| Compound | Space group | Theory | Result |
|---|---|---|---|
| Al4AuNdGe2 | No. 166 | PET-OMat-S (machine-learned potential) | volume of the unit cell (hexagonal axes, 24 atoms) 495.6 Å³ |
| WInLaO6 | No. 149 | GAM | volume of the unit cell (Z = 1) 132.8 Å³ |
| AuBaGe2 | No. 63 | PET-MAD-S 1.6 (machine-learned potential) | volume of the unit cell (16 atoms) 393.5 Å³ |
| AlAu2Mg | No. 123 | DFT (PBEsol) | volume of the unit cell (Z = 1) 65.91 Å³; volume per atom 16.48 Å³ |
| Zn3Mn2Sb4 | No. 64 | r2SCAN+rVV10 | volume of the unit cell 2975 Å³; number of atoms in the cell 144 |
| NbInO4 | No. 18 | r2SCAN+rVV10 | volume of the unit cell 144.5 Å³; number of atoms in the cell 12 |
| NbZr3C2N2 | No. 166 | r2SCAN meta-GGA | volume of the unit cell (hexagonal axes) 292.8 Å³; number of atoms in the cell 24 |
| MnNi2Si | Fm-3m | DFT (PBE) | volume of the unit cell (16 atoms) 185.3 Å³; volume per atom 11.58 Å³ |
| SnCo | No. 221 | DFT-LDA | volume of the unit cell 29.21 Å³; number of formula units Z 1; volume per atom 14.61 Å³ |
| Cu2ZrS4 | P-3m1 | r2SCAN meta-GGA | volume of the unit cell (7 atoms) 131.0 Å³ |
| VRh4Zn3 | Pmmm | r2SCAN meta-GGA | volume of the unit cell (Z = 1) 107.0 Å³; volume per atom 13.38 Å³ |
| SnAg2MgSSe3 | No. 8 | DFT (PBEsol) | volume of the unit cell 412.7 Å³; number of atoms in the cell 16 |
| Cd3HgSTe3 | P3m1 | r2SCAN+D4+SOC | volume of the unit cell 257.7 Å³; number of formula units Z 1 |
| bcc Pt | - | DFT (PBEsol) | volume of the unit cell 30.38 Å³; number of atoms in the cell 2 |
| Ta2La2O7Cl2 | No. 84 | DFT (PBEsol) | volume of the unit cell (52 atoms) 828.9 Å³ |
| CdPSeS2 | No. 12 | r2SCAN+D4 | volume of the unit cell (20 atoms) 470.7 Å³ |
| SbInO3 | No. 161 | BEEF-vdW | volume of the unit cell (hexagonal axes) 489.4 Å³; number of atoms in the cell 30 |
| Ag5Y4Sr | No. 123 | DFT (PBEsol) | volume of the unit cell (10 atoms) 239.2 Å³ |
| CdS | P3m1 | Stillinger-Weber (force field) | volume of the unit cell 496.7 Å³; number of atoms in the cell 20 |
| Pd5Pt2 | No. 12 | DFT (PBEsol) | volume of the unit cell 205.1 Å³; number of atoms in the cell 14; volume per atom 14.65 Å³ |
| Al2PSb | No. 160 | PBE+D3(BJ) | volume of the unit cell (hexagonal axes) 292.9 Å³; number of formula units Z 3 |
| Ce2Si3 | No. 63 | DFT (PBE) | volume of the unit cell 425.0 Å³; number of atoms in the cell 20 |
| MgCd7Te8 | F-43m | r2SCAN+rVV10 | volume of the unit cell 2204 Å³; number of formula units Z 4; volume per atom 34.44 Å³ |
| VAlO4 | No. 63 | DFT (PBEsol) | volume of the unit cell 259.2 Å³; number of atoms in the cell 24; volume per atom 10.80 Å³ |
| NbRbCs2Se3Te | No. 8 | HSE06 hybrid DFT | volume of the unit cell 671.8 Å³; number of atoms in the cell 16 |
| zinc-blende AlP | F-43m | DFT (PBEsol) | volume of the unit cell 163.6 Å³; number of atoms in the cell 8 |
| RuNb | No. 65 | HSE06 hybrid DFT | volume of the unit cell 124.4 Å³; number of formula units Z 4 |
| Pd6Te | No. 166 | r2SCAN meta-GGA | volume of the unit cell (hexagonal axes, Z = 3) 337.9 Å³ |
| B3P2Sb | No. 119 | MACE-MPA-0 (machine-learned potential) | volume of the unit cell 165.4 Å³; number of atoms in the cell 12 |
| TiO2(B) | - | GFN1-xTB (tight binding) | volume of the unit cell (24 atoms) 253.8 Å³; volume per atom 10.58 Å³ |
| Al3PAs2 | No. 119 | r2SCAN+D3(BJ) | volume of the unit cell 262.1 Å³; number of formula units Z 2 |
| Cd2Si2P3I3 | No. 8 | DFT-LDA | volume of the unit cell 475.1 Å³; number of atoms in the cell 20 |